Simulation summary

Zr4Ir2Co in R-3m | DFT (r2SCAN) | a: 4.588 angstrom | c: 22.32 angstrom | mass density: 9.897 g/cc | nearest-neighbor distance averaged over all atoms: 2.790 angstrom | smallest first-neighbour distance of zirconium: 2.783 angstrom | maximum first-shell Zr–neighbour separation r_max: 2.828 angstrom
beta-silicon nitride, Ti_Si defect | DFT (r2SCAN) | (1-/0) thermodynamic transition level above the valence band edge: 3.22 eV | (2-/1-) thermodynamic transition level above the valence band edge: 4.75 eV
Sr6PdAu5 in Cmmm | DFT (r2SCAN) | enthalpy of formation: -0.73 eV atom⁻¹
ThRhGa in P-62m | PBEsol + SOC | electron–phonon mass-enhancement parameter λ: 0.39 | percentage of the electron-phonon coupling constant λ from the three lowest branches: 18 % | superconducting transition temperature: 0.17 K | superconducting Tc from anisotropic theory: 0.18 K | Tc (McMillan): 0.20 K | Allen–Dynes T_c: 0.20 K
Ti6N in P-31m, biaxially strained by +1% in the (0001) plane | PET-OMat-S (machine-learned potential) | strain-induced change in total energy: 2.296 meV per atom | ⟨σ_∥⟩ (tension positive): 2.338 GPa
Li5SbSe4 in Immm | r2SCAN + SOC | valence-band spin-splitting energy: 0.00 meV | valence-band linear Rashba/Dresselhaus spin-splitting coefficient: 0.00 eV Å | energy separation of the spin-split conduction bands: 0.00 meV | spin-splitting strength α in the conduction band: 0.00 eV Å
AgRhGeS4 in Imma | hybrid DFT (HSE06) | calculated VBM–CBM gap: 1.56 eV
KMnBi in P4/nmm | r2SCAN+rVV10 | mean Bader effective charge Q_B of K: 0.74 e | mean Bader effective charge Q_B of Mn: 0.62 e | mean Bader effective charge Q_B of Bi: -1.36 e
cubic barium metaplumbate | hybrid DFT (HSE06) | calculated band gap with SOC: 0.00 eV
ordered KTa0.75Nb0.25O3 in Im-3m | hybrid DFT (HSE06) | calculated VBM–CBM gap: 3.31 eV
Al8C2S7O in Cm, ε_biax = +1.5% in the (010) plane, all other strains zero | MS-PBEl | calculated lowest direct band-gap energy E_dir: 2.610 eV
HfTeS4 in C2/m | r2SCAN+rVV10 | linear pressure coefficient of E_g: -70.8 meV/GPa | calculated ∂E_g/∂(ln V): 1.84 eV | calculated volume deformation potential of the minimum direct band gap: 1.64 eV | bulk modulus: 26.1 GPa
VSi2C3 in Cm | SevenNet-l3i5 (machine-learned potential) | min. optical phonon freq. at Γ (imag. as negative): 129.7 cm-1
Ta3Nb2Fe in Cmmm, spins alternating (010) planes | DFT-PBEsol | total magnetic moment per atom: 0.00 μB/atom
α-aluminium phosphate, at T = 300 K | DFT (r2SCAN) | median speed of heat-carrying phonons along the lowest-κ direction: 2.2 km s⁻¹
BaP8 in P-1 | DFT (r2SCAN) | linear pressure coefficient of E_g: -45.6 meV/GPa | calculated ∂E_g/∂(ln V): 1.84 eV | calculated volume deformation potential of the minimum direct band gap: 1.46 eV | bulk modulus: 40.4 GPa
Sr2Fe(PO4)3 in C2/c | r2SCAN+U | bulk modulus B: 65 GPa
PdPt2As in Cmcm | DFT (r2SCAN) | 400–700 nm absorption cross section per volume of a sphere in water in the small-particle limit: 14 μm²/μm³ | 700–1350 nm absorption cross section per volume of a sphere in water in the small-particle limit: 4.6 μm²/μm³
ammonium tetrafluoroaluminate in P42/mbc | r2SCAN+rVV10 | linear pressure coefficient of E_g: 102 meV/GPa | calculated ∂E_g/∂(ln V): -6.37 eV | calculated volume deformation potential of the minimum direct band gap: -6.37 eV | bulk modulus: 62.4 GPa
CsSmMnSe3 in Cmcm | hybrid DFT (HSE06) (remark: 4f levels left out) | calculated VBM–CBM gap: 2.88 eV
HfTiC in C2/m | DFT (r2SCAN) | Ti NQCC (absolute value): 11.7 MHz | highest zero-field quadrupole resonance frequency of the Ti nuclei: 2.40 MHz
LuAuIn in P-62m | DFT (r2SCAN) | Lu 5d projected DOS at the Fermi level (states/eV per Lu atom): 0.44 | Lu 4f projected DOS at the Fermi level (states/eV per Lu atom): 0.001 | Au 5d projected DOS at the Fermi level (states/eV per Au atom): 0.053 | In 5s projected DOS at the Fermi level (states/eV per In atom): 0.024 | In 5p projected DOS at the Fermi level (states/eV per In atom): 0.25
SrS (100) deposited on GaTe (20-1) | r2SCAN+rVV10 with HSE06 band edges | VBO (SrS − GaTe): -0.211 eV | CBO (SrS − GaTe): 1.55 eV
cadmium oxide (100) in Fm-3m | DFT-PBEsol | workfunction: 4.86 eV
B3AsO6 in C2 | DFT (r2SCAN) | Fröhlich polaron constant α of conduction electrons: 4.42 | electron polaron binding energy: 293 meV | valence-band Fröhlich constant: 7.45 | effective longitudinal optical phonon frequency: 61 meV
Sr7SnTa32O88 in P312 | DFT (r2SCAN) | volume: 13.1 Å^3/atom
Cm3CoAl3Ge2 in P-62m | DFT (r2SCAN) | ⟨V_Bader⟩(Cm): 20.6 Å³ | Bader volume averaged over Co sites: 22.0 Å³ | Bader volume averaged over Al sites: 13.9 Å³ | Bader volume averaged over Ge sites: 26.6 Å³
Ca3Ga2N4 in C2/c, N_i defect, at the defect's most favorable μ limit | r2SCAN with HSE06 band edges | defect formation energy at mid-gap: 2.78 eV
Ti6FeP2 in P-62m | DFT (r2SCAN) | ρ × λ (worst axis): 48.1 ×10⁻¹⁶ Ω m²
La3WO6(BO3) in P63, at T = 300 K | DFT (r2SCAN) | lattice thermal conductivity (κ_l) along [100]: 1.3 W/(m·K) | lattice thermal conductivity along [010]: 1.3 W/(m·K) | lattice thermal conductivity κ_l in the c direction: 1.7 W/(m·K)
Eu2LuS3 in P-3m1 | DFT (r2SCAN) | 5d orbital population per Eu atom (occupied states): 1.6 | 4f orbital population per Eu atom (occupied states): 6.9 | normalized first moment of the occupied Eu 4f projected density of states about E_F: -0.65 eV | 5d orbital population per Lu atom (occupied states): 2.0 | 4f orbital population per Lu atom (occupied states): 14 | normalized first moment of the occupied Lu 4f projected density of states about E_F: -6.39 eV
InGaS3 in Cmc21 | DFT (r2SCAN) | volume: 23.1 Å^3/atom